| formula | symmetry | system | method | E − E_VBM of occupied surface states [eV] | direction-averaged surface stress (tensile positive) [N/m] |
|---|---|---|---|---|---|
| phenakite-type BeLi2F4 | - | (21-31) slab, Li-terminated, with Li and 3 F beneath | r²SCAN | 0.65 | 0.2 |
| Li3TiF6 | C2/c | (310) surface, ending in Li over Li2F3, 3 F, Li and LiF2 | r2SCAN+U | 0.33 | -0.2 |